## AlPdTe<sub>2</sub> (space group #160)
r2SCAN+rVV10 results
Pd-4d N(E<sub>F</sub>) per eV per Pd atom: 0.29
Al-3p N(E<sub>F</sub>) per eV per Al atom: 0.055
Te-5s N(E<sub>F</sub>) per eV per Te atom: 0.010
Te-5p N(E<sub>F</sub>) per eV per Te atom: 0.60

## AgAuLa<sub>3</sub> (space group #63)
r2SCAN meta-GGA results
La-5d N(E<sub>F</sub>) per eV per La atom: 1.04
La-4f N(E<sub>F</sub>) per eV per La atom: 0.12
Ag-4d N(E<sub>F</sub>) per eV per Ag atom: 0.061
Au-5d N(E<sub>F</sub>) per eV per Au atom: 0.095

## Al<sub>3</sub>Ba<sub>2</sub>Ga<sub>4</sub>In (space group #115)
r2SCAN meta-GGA results
Ba-5d N(E<sub>F</sub>) per eV per Ba atom: 0.17
In-5s N(E<sub>F</sub>) per eV per In atom: 0.076
In-5p N(E<sub>F</sub>) per eV per In atom: 0.14
Ga-4s N(E<sub>F</sub>) per eV per Ga atom: 0.036
Ga-4p N(E<sub>F</sub>) per eV per Ga atom: 0.21
Al-3p N(E<sub>F</sub>) per eV per Al atom: 0.14

## Pt<sub>4</sub>Sn<sub>3</sub>Sr<sub>2</sub>Y (space group #115)
r2SCAN meta-GGA results
Sr-4d N(E<sub>F</sub>) per eV per Sr atom: 0.37
Y-4d N(E<sub>F</sub>) per eV per Y atom: 0.53
Pt-5d N(E<sub>F</sub>) per eV per Pt atom: 0.22
Sn-5s N(E<sub>F</sub>) per eV per Sn atom: 0.041
Sn-5p N(E<sub>F</sub>) per eV per Sn atom: 0.44

## NbCuP2 (space group Pnma)
r2SCAN meta-GGA results
Nb-4d N(E<sub>F</sub>) per eV per Nb atom: 0.60
Cu-3d N(E<sub>F</sub>) per eV per Cu atom: 0.16
P-3p N(E<sub>F</sub>) per eV per P atom: 0.25

## Sr2Ir4Ge3As (space group P-4m2)
r2SCAN meta-GGA results
Sr-4d N(E<sub>F</sub>) per eV per Sr atom: 0.38
Ir-5d N(E<sub>F</sub>) per eV per Ir atom: 0.44
Ge-4s N(E<sub>F</sub>) per eV per Ge atom: 0.042
Ge-4p N(E<sub>F</sub>) per eV per Ge atom: 0.28
As-4s N(E<sub>F</sub>) per eV per As atom: 0.024
As-4p N(E<sub>F</sub>) per eV per As atom: 0.51

## Ga<sub>3</sub>Hf<sub>3</sub>V<sub>2</sub> (space group #193)
r2SCAN meta-GGA results
Hf-5d N(E<sub>F</sub>) per eV per Hf atom: 0.42
V-3d N(E<sub>F</sub>) per eV per V atom: 0.50
Ga-4s N(E<sub>F</sub>) per eV per Ga atom: 0.005
Ga-4p N(E<sub>F</sub>) per eV per Ga atom: 0.13

## Ca6Sn2NS (space group Fm-3m)
r2SCAN+rVV10 results
Ca-3d N(E<sub>F</sub>) per eV per Ca atom: 0.34
Sn-5s N(E<sub>F</sub>) per eV per Sn atom: 0.007
Sn-5p N(E<sub>F</sub>) per eV per Sn atom: 1.70
N-2p N(E<sub>F</sub>) per eV per N atom: 0.055
S-3p N(E<sub>F</sub>) per eV per S atom: 0.044

## Al<sub>3</sub>Ca<sub>3</sub>Pt (space group #12)
r2SCAN meta-GGA results
Ca-3d N(E<sub>F</sub>) per eV per Ca atom: 0.44
Pt-5d N(E<sub>F</sub>) per eV per Pt atom: 0.18
Al-3p N(E<sub>F</sub>) per eV per Al atom: 0.63

## IrRhZn<sub>2</sub> (space group #225)
r2SCAN meta-GGA results
Rh-4d N(E<sub>F</sub>) per eV per Rh atom: 0.93
Ir-5d N(E<sub>F</sub>) per eV per Ir atom: 0.94
Zn-3d N(E<sub>F</sub>) per eV per Zn atom: 0.034

## La<sub>2</sub>MgN (space group #160)
r2SCAN+rVV10 results
La-5d N(E<sub>F</sub>) per eV per La atom: 0.44
La-4f N(E<sub>F</sub>) per eV per La atom: 0.061
N-2p N(E<sub>F</sub>) per eV per N atom: 0.080

## Pt<sub>3</sub>SnY (space group #107)
r2SCAN meta-GGA results
Y-4d N(E<sub>F</sub>) per eV per Y atom: 0.47
Pt-5d N(E<sub>F</sub>) per eV per Pt atom: 0.30
Sn-5s N(E<sub>F</sub>) per eV per Sn atom: 0.058
Sn-5p N(E<sub>F</sub>) per eV per Sn atom: 0.46

## Ti2Cr3Si (space group R-3m)
r2SCAN meta-GGA results
Ti-3d N(E<sub>F</sub>) per eV per Ti atom: 1.10
Cr-3d N(E<sub>F</sub>) per eV per Cr atom: 0.81
Si-3p N(E<sub>F</sub>) per eV per Si atom: 0.13

## SrPdPtSn (space group R3m)
r2SCAN meta-GGA results
Sr-4d N(E<sub>F</sub>) per eV per Sr atom: 0.28
Pd-4d N(E<sub>F</sub>) per eV per Pd atom: 0.24
Pt-5d N(E<sub>F</sub>) per eV per Pt atom: 0.29
Sn-5s N(E<sub>F</sub>) per eV per Sn atom: 0.037
Sn-5p N(E<sub>F</sub>) per eV per Sn atom: 0.65

## Cu<sub>3</sub>Ni<sub>2</sub>Sc<sub>4</sub> (space group #164)
r2SCAN meta-GGA results
Sc-3d N(E<sub>F</sub>) per eV per Sc atom: 0.74
Ni-3d N(E<sub>F</sub>) per eV per Ni atom: 0.35
Cu-3d N(E<sub>F</sub>) per eV per Cu atom: 0.087

## Fe6GaSi (space group P4/mmm)
r2SCAN meta-GGA results
Fe-3d N(E<sub>F</sub>) per eV per Fe atom: 0.38
Ga-4s N(E<sub>F</sub>) per eV per Ga atom: 0.018
Ga-4p N(E<sub>F</sub>) per eV per Ga atom: 0.32
Si-3p N(E<sub>F</sub>) per eV per Si atom: 0.41

## Mg2Ir2Si (space group P4/mbm)
r2SCAN meta-GGA results
Ir-5d N(E<sub>F</sub>) per eV per Ir atom: 0.53
Si-3p N(E<sub>F</sub>) per eV per Si atom: 0.34

## Ag<sub>2</sub>CoY<sub>5</sub> (space group #55)
r2SCAN meta-GGA results
Y-4d N(E<sub>F</sub>) per eV per Y atom: 0.98
Co-3d N(E<sub>F</sub>) per eV per Co atom: 0.31
Ag-4d N(E<sub>F</sub>) per eV per Ag atom: 0.040

## YTiN2 (space group R-3m)
r2SCAN meta-GGA results
Y-4d N(E<sub>F</sub>) per eV per Y atom: 0.25
Ti-3d N(E<sub>F</sub>) per eV per Ti atom: 0.83
N-2p N(E<sub>F</sub>) per eV per N atom: 0.091

## Au<sub>6</sub>Pd<sub>5</sub>Zn (space group #71)
r2SCAN meta-GGA results
Pd-4d N(E<sub>F</sub>) per eV per Pd atom: 0.29
Au-5d N(E<sub>F</sub>) per eV per Au atom: 0.11
Zn-3d N(E<sub>F</sub>) per eV per Zn atom: 0.003

## As<sub>2</sub>CrRb<sub>2</sub> (space group #72)
r2SCAN+rVV10 results
Cr-3d N(E<sub>F</sub>) per eV per Cr atom: 0.95
As-4s N(E<sub>F</sub>) per eV per As atom: 0.006
As-4p N(E<sub>F</sub>) per eV per As atom: 1.10

## Al<sub>2</sub>BaMg<sub>10</sub> (space group #69)
r2SCAN meta-GGA results
Ba-5d N(E<sub>F</sub>) per eV per Ba atom: 0.94
Al-3p N(E<sub>F</sub>) per eV per Al atom: 0.45

## GeTe2 (space group C2/c)
r2SCAN+rVV10 results
Ge-4s N(E<sub>F</sub>) per eV per Ge atom: 0.018
Ge-4p N(E<sub>F</sub>) per eV per Ge atom: 0.007
Te-5s N(E<sub>F</sub>) per eV per Te atom: 0.001
Te-5p N(E<sub>F</sub>) per eV per Te atom: 0.11

## GaSb<sub>2</sub>Sc<sub>5</sub> (space group #140)
r2SCAN meta-GGA results
Sc-3d N(E<sub>F</sub>) per eV per Sc atom: 0.78
Ga-4s N(E<sub>F</sub>) per eV per Ga atom: 0.011
Ga-4p N(E<sub>F</sub>) per eV per Ga atom: 0.17
Sb-5s N(E<sub>F</sub>) per eV per Sb atom: 0.005
Sb-5p N(E<sub>F</sub>) per eV per Sb atom: 0.058